At the HSE level, La<sub>2</sub>Au<sub>3</sub>CuAl<sub>4</sub> (P-4m2) shows a cell volume V of 204.1 Å³ and a number of formula units Z of 1.
At the r²SCAN level, Ti<sub>2</sub>Al (P6<sub>3</sub>/mmc) shows a volume of the conventional unit cell (6 atoms) of 98.71 Å³.